First-principles data

* monoclinic Li<sub>2</sub>TeIBr<sub>5</sub> [Cm], -2% uniaxial strain along [100]: PBEsol+D3(BJ) computed electronic band gap 1.74 eV
* Ni2PdCuSn4 [P-3m1]: SCAN+rVV10 computed electronic band gap 0.00 eV